1. K2S (Fm-3m), at 3 GPa: PBEsol frequency of the lowest Γ-point optical mode (negative values denote imaginary frequencies) 149.4 cm-1, directionally averaged lattice thermal conductivity κL at 300 K 7.135 W m⁻¹ K⁻¹, average lattice thermal conductivity of the isotopically pure crystal at 300 K 7.194 W m⁻¹ K⁻¹
2. TaWMoRu (F-43m): MACE-MPA-0 (machine-learned potential) frequency of the lowest Γ-point optical mode (negative values denote imaginary frequencies) 125.2 cm-1
3. TaSiC2 (P-4m2): r²SCAN frequency of the lowest Γ-point optical mode (negative values denote imaginary frequencies) 200.2 cm-1
4. RbO3Cl (R3m): PBEsol frequency of the lowest Γ-point optical mode (negative values denote imaginary frequencies) 72.73 cm-1